compound & space group & functional & r2SCAN+U lattice heat capacity per unit volume at 298 K in the harmonic approximation [MJ/(m³·K)] \\
\hline
Li2CrO2F & P-3m1 & derived from harmonic phonons (r2SCAN+U, with PBEsol+U's Born charges) & 3.68 \\